DFT results

Q: What does r2SCAN, with a whole hole give for Sc2Mo3Mn4Al3C6 (P-62m) (element: C, hole: whole) (remark: may be 1 to 2 eV off in a magnet with no gap)?
A: The first inflection of the C K edge with a whole hole is 282.3 eV, the first peak of the C K edge with a whole hole is 285.6 eV and the tallest peak of the C K edge with a whole hole is 285.6 eV.